Calculated properties

## Nb12RuIn3 [#47]
DFT (r2SCAN) results
real relative permittivity (n² − k²) at 633 nm: -7.5
imaginary part of the dielectric function at 633 nm: 31

## AgTe2Se [#139]
r2SCAN+rVV10 results
real relative permittivity (n² − k²) at 633 nm: -18
imaginary part of the dielectric function at 633 nm: 5.3

## MgIrIn4 [#51]
DFT (r2SCAN) results
real relative permittivity (n² − k²) at 633 nm: -0.80
imaginary part of the dielectric function at 633 nm: 32

## Hf12TiAl3 [#123]
DFT (r2SCAN) results
real relative permittivity (n² − k²) at 633 nm: -3.7
imaginary part of the dielectric function at 633 nm: 24

## Ag2Mg2F7 [#227]
DFT (r2SCAN) results
real relative permittivity (n² − k²) at 633 nm: 1.9
imaginary part of the dielectric function at 633 nm: 0.16

## FeCo2InC [#123]
DFT (r2SCAN) results
real relative permittivity (n² − k²) at 633 nm: 3.2
imaginary part of the dielectric function at 633 nm: 19

## PtAg5Zn6 [Immm]
DFT (r2SCAN) results
real relative permittivity (n² − k²) at 633 nm: -16
imaginary part of the dielectric function at 633 nm: 3.6

## Y3As2Se [#71]
DFT (r2SCAN) results
real relative permittivity (n² − k²) at 633 nm: 7.8
imaginary part of the dielectric function at 633 nm: 3.3

## La3ZnN [#167]
r2SCAN+rVV10 results
real relative permittivity (n² − k²) at 633 nm: -2.1
imaginary part of the dielectric function at 633 nm: 18

## Ti3Mn2 [#123]
DFT (r2SCAN) results
real relative permittivity (n² − k²) at 633 nm: 3.7
imaginary part of the dielectric function at 633 nm: 17

## Ba2AuGa [R3m]
r2SCAN+rVV10 results
real relative permittivity (n² − k²) at 633 nm: -7.8
imaginary part of the dielectric function at 633 nm: 10

## Sr2Pd4GaSb3 [P-4m2]
DFT (r2SCAN) results
real relative permittivity (n² − k²) at 633 nm: -6.1
imaginary part of the dielectric function at 633 nm: 9.4

## Y2Ni2Ge [C2/c]
DFT (r2SCAN) results
real relative permittivity (n² − k²) at 633 nm: -1.6
imaginary part of the dielectric function at 633 nm: 18

## CaMnRuO6 [#149]
r2SCAN+U results
real relative permittivity (n² − k²) at 633 nm: 9.6
imaginary part of the dielectric function at 633 nm: 5.7

## LaScZn2Ga2 [#164]
DFT (r2SCAN) results
real relative permittivity (n² − k²) at 633 nm: 4.0
imaginary part of the dielectric function at 633 nm: 21

## CaIr3Si2 [#74]
DFT (r2SCAN) results
imaginary part of the dielectric function at 633 nm: 11

## ZrTe [#187]
DFT (r2SCAN) results
real relative permittivity (n² − k²) at 633 nm: 6.8
imaginary part of the dielectric function at 633 nm: 14

## FeNi2Al4 [#166]
DFT (r2SCAN) results
real relative permittivity (n² − k²) at 633 nm: -3.8
imaginary part of the dielectric function at 633 nm: 20

## Sc2PdSe [Cmcm]
DFT (r2SCAN) results
real relative permittivity (n² − k²) at 633 nm: 0.24
imaginary part of the dielectric function at 633 nm: 10

## Mg8Ag6Al [#148]
DFT (r2SCAN) results
real relative permittivity (n² − k²) at 633 nm: -12
imaginary part of the dielectric function at 633 nm: 12

## Sr2CaInO [#123]
r2SCAN+rVV10 results
real relative permittivity (n² − k²) at 633 nm: 5.9
imaginary part of the dielectric function at 633 nm: 8.8

## Ni2SbTe [#187]
DFT (r2SCAN) results
real relative permittivity (n² − k²) at 633 nm: -7.4
imaginary part of the dielectric function at 633 nm: 15

## Pt2AsTe [#187]
DFT (r2SCAN) results
real relative permittivity (n² − k²) at 633 nm: -11
imaginary part of the dielectric function at 633 nm: 18

## Y3Mg3RhGa2 [#189]
DFT (r2SCAN) results
real relative permittivity (n² − k²) at 633 nm: -1.9
imaginary part of the dielectric function at 633 nm: 22